First-principles data

Q: What does hybrid DFT (HSE06) give for AsF5MnSr3 (P63mc)?
A: The M_tot per f.u. is 0.00 μB.